crystal & symmetry & functional & result \\
\hline
MgO$_2$H$_2$(0001) on TiO$_2$(101) [P4$_2$/mnm] & - & r²SCAN+rVV10 with HSE06 band edges & valence offset (film less substrate) 1.75 eV; conduction offset (film less substrate) 4.92 eV \\
BaCu & #62 & r²SCAN & energy above hull 46 meV/atom; cohesive energy 2.96 eV/atom; density 4.74 g/cm³ \\